Simulation summary

Within r²SCAN, YPdP (P63/mmc) (remark: metallic, and in good metals electrons carry most of the heat) is found to have a Pugh's ratio B/G of 2.46, a longitudinal wave velocity of 5.32 km s⁻¹, a vt of 2.73 km s⁻¹, a Debye-averaged speed of sound of 3.06 km s⁻¹, a Debye temperature θD of 343 K and a κL,min of 0.85 W/(m·K).